Calculated properties

Al₄Ga₂AgLa (P4/mmm) by r2SCAN -> elastic constant (C11) 118 GPa, elastic constant (C12) 57.7 GPa, elastic constant (C13) 62.0 GPa, elastic constant (C33) 148 GPa, elastic constant (C44) 61.2 GPa, elastic constant (C66) 41.1 GPa
Pb3MgZnSn3S8 (Cm) by r2SCAN (remark: doubtful: it includes the strain energy of another functional's geometry) -> energy of formation -0.65 eV per atom
(105) Ru₂ThSi₂ surface (I4/mmm) by r2SCAN+rVV10 -> work function 3.71 eV
AlN, S replacing N (SN) by PBE0 (remark: at or just beyond a band edge in HSE06) -> transition level above valence band (0/-1) 6.09 eV, transition level below conduction band (0/-1) 0.24 eV
Au₆PtAg (I4/mmm) by MACE-MPA-0 (machine-learned potential) -> volume 17.7 Å³ per atom
CaPdCuGa2 (I-4m2), at 10 GPa by PBEsol+DMFT -> largest lasting moment of a d shell in the paramagnet 0.012 μB, largest instantaneous moment of a d shell 0.694 μB, mass enhancement of the quasiparticles 1.004
Ca6Mg3Zn (P21/m) by r2SCAN -> nearest neighbours (Ca–Zn) 3.07 Å, nearest neighbours (Mg–Mg) 3.24 Å, nearest neighbours (Ca–Mg) 3.29 Å
MgPd2Ag (I4/mmm) by PBEsol -> net moment 0.00 μB per atom
Pd₅Ti₂Zr (I4/mmm) by HSE06 (remark: doubtful: it includes the strain energy of another functional's geometry) -> energy relative to the Imm2 order 12.39 meV/atom
SnBaF₆ (Fm3̄m) by r2SCAN -> electron Frohlich coupling 5.98, hole Frohlich coupling 26.8, mean longitudinal polar phonon 34 meV
TaNi2Cu (Pmmn) by r2SCAN -> field gradient Vzz (Ta) -4.72 ×10²¹ V/m², field gradient's asymmetry (Ta) 0.51, quadrupole coupling size (Ta) 362 MHz, highest NQR line (Ta) 75.5 MHz, field gradient Vzz (Ni) 2.43 ×10²¹ V/m², field gradient's asymmetry (Ni) 0.94
Si, B–vacancy pair moving on the Si sublattice, neutral, unpaired electrons: 1 by CCSD(T) embedded in RPA+ (remark: The program warned of gap_may_close and lost_moment; The region's orbitals weren't clearly set apart from the rest in both structures, so the two regions may not be alike; The program warned of embedding_orbital_count_uncertain, gap_may_close and lost_moment; this method missed its lab check) -> migration barrier (in all three dimensions) 2.34 eV
GaRu₅Ti₂B₂ (P4/mbm) by r2SCAN -> interband ε2 (3 eV) 26, interband ε2 (5 eV) 11
AlAgMgSe₃ (Cc) by B1WC -> calculated band gap 2.29 eV
Hf2PtGe2 (C2/m) by r2SCAN -> volume 17.7 Å³ per atom
Sn₃RhMg (C2/m) by r2SCAN -> electrons per atom (filled shells, Rh 4d) 8.6, band centre from the Fermi level (filled shells, Rh 4d) -2.64 eV, electrons per atom (filled shells, Sn 5s) 1.5, band centre from the Fermi level (filled shells, Sn 5s) -7.12 eV, electrons per atom (filled shells, Sn 5p) 2.7, band centre from the Fermi level (filled shells, Sn 5p) -3.08 eV